First-principles data

Crystal  Space group  System  Method  Remark  Result
monoclinic ordered Mg0.125Zn0.875O  No. 8  N atom occupying an O lattice site (NO), 2a position (0.28, 0, 0.67), optimal growth conditions for forming this defect  r²SCAN with HSE06 band edges  -  charge-state +2 formation energy (E_F at the VB maximum) 2.09 eV; charge-state +1 formation energy (E_F at the VB maximum) 1.53 eV; charge-state 0 formation energy (E_F at the VB maximum) 2.39 eV; charge-state -1 formation energy (E_F at the VB maximum) 4.10 eV
Ag5FI4  I4/mmm  -  WC  -  minimum optical phonon frequency ω_min at the Γ point (imaginary modes negative) -35.66 cm⁻¹
tetragonal CdGaAlTe4  No. 82  -  r²SCAN+rVV10 shifted to the HSE06 gap  -  calculated optical absorption onset relative to E_g 0.19 eV; optical absorption edge at 10 μm⁻¹ (direct transitions only) 2.80 eV; direct optical absorption coefficient α at λ = 589 nm 0.00 per μm; maximum theoretical PV efficiency for a 0.5-micrometer-thick absorber (direct absorption only) 16.7 %
V3Mn4Si  R-3m  -  r²SCAN  -  magnetisation μ_0M 0.55 T; electron spin polarisation at ε_F 83 %
tetragonal SrIr2InSn  No. 129  -  r²SCAN  -  nearest-neighbour bond length d(Ir–Sn) 2.62 angstrom; nearest-neighbour bond length d(Ir–In) 2.72 angstrom; nearest-neighbour bond length d(Sr–Ir) 3.40 angstrom
monoclinic Ga3AsTeSe2  No. 8  T = 300 K  r²SCAN+rVV10  -  phonon thermal conductivity (κ_ph) 7.1 W/(m·K); isotopically pure κ_ph 7.3 W/(m·K); lattice thermal conductivity of a polycrystal with 100 nm grains 4.3 W/(m·K); lattice component of thermal diffusivity 4.6 mm²/s; isochoric heat capacity Cv 1.54 MJ/(m³ K); heat-capacity-weighted phonon–phonon linewidth in per cent of frequency 0.86
cubic Fe13Pt3  No. 221  -  r²SCAN  -  formation energy from the elements -0.16 eV/atom
cubic Ni2Sc2O7  No. 227  N atom occupying an O lattice site (NO), on the 48f position with (x, y, z) = (0.34, 0.12, 0.12)  r²SCAN with HSE06 band edges  -  unpaired electron number in the q = +3 state 0.00; unpaired electron number in the q = +2 state 1; unpaired electron number in the q = 0 state 1
monoclinic Co2GeAs  No. 14  -  r²SCAN  -  PDOS(E_F) of cobalt 3d orbitals per eV per atom of Co 0.29; PDOS(E_F) of germanium 4s orbitals per eV per atom of Ge 0.015; PDOS(E_F) of germanium 4p orbitals per eV per atom of Ge 0.082; PDOS(E_F) of arsenic 4s orbitals per eV per atom of As 0.017; PDOS(E_F) of arsenic 4p orbitals per eV per atom of As 0.085
trigonal CrCmTeO6  No. 163  -  r²SCAN+U  -  net magnetisation 4 μB per formula unit; magnetisation μ_0M 0.40 T
tetragonal La2Pd3AgGa4  No. 115  -  r²SCAN  -  unscreened plasma frequency 4.48 eV; r.m.s. Fermi speed 4.92 ×10⁵ m/s; product of electrical resistivity ρ and carrier mean free path λ 12.6 ×10⁻¹⁶ Ω m²; minimum unscreened plasma frequency 3.30 eV; Drude plasma energy (maximum over directions) 4.96 eV; ρλ along the most favorable axis 10.0 ×10⁻¹⁶ Ω m²
monoclinic Sc2Se2S  No. 12  Se-site vacancy (VSe), under the most favorable growth conditions for the defect  r²SCAN with HSE06 band edges  further charges may be stable  charge-state +2 formation energy (E_F at the VB maximum) -0.26 eV; charge-state +1 formation energy (E_F at the VB maximum) 1.22 eV; charge-state 0 formation energy (E_F at the VB maximum) 2.73 eV
monoclinic CsBiGeO4  No. 11  -  r²SCAN shifted to the HSE06 gap  -  refractive index n (λ → ∞) 1.83; electronic contribution to the dielectric constant 3.36; refractive index at 589 nm 1.87; long-wavelength birefringence 0.052; Δn at 589 nm 0.060; Abbe value 29
orthorhombic Fe2BiSbO8  No. 71  -  HSE06  -  calculated band-gap energy 2.06 eV
KAsO3  P-1  -  r²SCAN  -  effective mass m_n* for electrons 26° away from [1−10] 0.60 m0; m_e* (12° from [001]) 0.61 m0; effective mass m_n* for electrons 18° away from [110] 0.73 m0
monoclinic SrGa2O4  No. 14  O-site vacancy (VO), Wyck. 4e, frac. coords [0.45, 0.14, 0.47]  DD-RSH-CAM  further charges may be stable  charge-state transition level (+2/0) referenced to the VBM 3.87 eV; charge-state transition level (+2/0) under the CBM 2.74 eV